At the r2SCAN+rVV10 level, Y6RhBi2 [P-62m] shows an electrons per atom (filled shells, Y 4d) of 2.0, a band centre from the Fermi level (filled shells, Y 4d) of -1.82 eV, an electrons per atom (filled shells, Rh 4d) of 8.3, a band centre from the Fermi level (filled shells, Rh 4d) of -2.59 eV, an electrons per atom (filled shells, Bi 6s) of 1.6 and a band centre from the Fermi level (filled shells, Bi 6s) of -11.46 eV.

At the strained cells' levels (r2SCAN, without spin-orbit coupling) level, α-As2Te3 [C2/m] (temperature: 600, bands: hse06, carriers: electrons, doping: 19) shows an electrons' deformation potential of 3.2 eV.